Computed values

With GGA-PBE, we obtain for Br3N3Pb2Zr2 (#25) a volume of the unit cell (10 atoms) of 253.0 Å³.
Calculations on Mg2O6SiTi (#146) with GGA-PBEsol yield a volume of the unit cell (hexagonal axes, Z = 3) of 278.7 Å³ and a volume per atom of 9.290 Å³.
Calculations on yttrium dititanate (#2) with r2SCAN meta-GGA yield a unit cell volume (Z = 4) of 528.4 Å³ and a volume per atom of 12.01 Å³.
Calculations on CaIn2O6Si (#9) with r2SCAN meta-GGA yield a cell volume V (Z = 4) of 522.9 Å³.
With r2SCAN+rVV10, we obtain for Cl2NbO5Re (#1) a unit cell volume of 182.3 Å³, a number of formula units Z of 1 and a volume per atom of 20.26 Å³.
Calculations on Au3CuPd2Sn6 (#12) with GGA-PBEsol yield a unit cell volume (24 atoms) of 497.7 Å³.
Calculations on InNiSbZn (#156) with GGA-PBEsol yield a conventional cell volume of 76.71 Å³, a number of formula units Z of 1 and a volume per atom of 19.18 Å³.
Calculations on B1 lithium fluoride with GGA-PBE yield a cell volume of 66.89 Å³, a number of formula units Z of 4 and a volume per atom of 8.362 Å³.
Calculations on B2 MoW with RPBE yield a unit-cell volume of 32.42 Å³ and a number of formula units Z of 1.
With r2SCAN meta-GGA, we obtain for CuMnZr8 (#164) a unit cell volume (Z = 1) of 219.9 Å³ and a volume per atom of 21.99 Å³.
Calculations on As7C8MnTi16 (#187) with GGA-PBEsol yield a unit cell volume of 413.1 Å³ and a number of formula units Z of 1.
With PET-MAD-S 1.6+D3(BJ) (machine-learned potential), we obtain for AsP5 (#8) a cell volume V (12 atoms) of 244.0 Å³.